Simulation summary

| compound | space group | system | functional | remark | result |
|---|---|---|---|---|---|
| a-Si₄₁.₄O₁₀N₄₈.₆ | - | - | r2SCAN+rVV10 | a learned potential made the glass | average Born effective charge of N -2.38 e; average Born effective charge of O -2.02 e; average Born effective charge of Si 3.28 e |
| Rb₄Te₃Se | Pm, no. 6 | - | PET-OMat-S (machine-learned potential) | - | frequency of the lowest Γ-point optical mode (negative values denote imaginary frequencies) 27.53 1/cm |
| TiScLi₂O₄ | Imm2, no. 44 | - | r2SCAN+U | - | ⟨V_Bader⟩(Li) 2.9 Å³; ⟨V_Bader⟩(Sc) 8.1 Å³; ⟨V_Bader⟩(Ti) 8.1 Å³; ⟨V_Bader⟩(O) 13.8 Å³ |
| Cu₂O | Cmcm, no. 63 | positive charge carriers (holes) | r2SCAN with spin–orbit coupling | The undoped crystal's own electrons and holes change the coefficient by 10 μV/K or more up to 10¹⁸ per cm³ at 600 K and up to 10¹⁹ at 900 K, and the second set's often at heavier doping and lower temperature too. Those values, of which some even have their sign reversed, hang on the gap, and on giving electrons and holes the same relaxation time. r2SCAN usually makes a gap too narrow. HSE06 gives these bands a gap of 1.89 eV | Seebeck coefficient at 600 K and a carrier concentration of 1e+18 cm⁻³ 609 μV/K; Seebeck coefficient at 600 K and a carrier concentration of 1e+19 cm⁻³ 574 μV/K; Seebeck coefficient at 600 K and a carrier concentration of 1e+20 cm⁻³ 379 μV/K; Seebeck coefficient at 600 K and a carrier concentration of 1e+21 cm⁻³ 193 μV/K |
| chromium(110)/ML tungsten disulfide junction | - | - | r2SCAN+rVV10 | - | unrelaxed work of adhesion 1.682 J m⁻²; equilibrium interlayer distance deq 2.162 Å; WF of the contact 5.121 eV; shift of the vacuum level caused by the 2D overlayer -0.556 eV |
| C4H6ClLiO6 | P-1 | - | r2SCAN+rVV10 | - | average frequency weighted by the Li partial VDOS 417 1/cm; average frequency weighted by the H partial VDOS 1692 1/cm; average frequency weighted by the C partial VDOS 855 1/cm; average frequency weighted by the O partial VDOS 500 1/cm; average frequency weighted by the Cl partial VDOS 648 1/cm |
| Y2Ir3ZnSi4 | P-4m2 | 193Ir Mössbauer spectrum | r2SCAN | - | average isomer shift relative to Ir metal 0.95 mm/s |
| Al₂FeSi | P6₃/mmc, no. 194 | - | SevenNet-l3i5 (machine-learned potential) | - | frequency of the lowest Γ-point optical mode (negative values denote imaginary frequencies) 119.9 1/cm |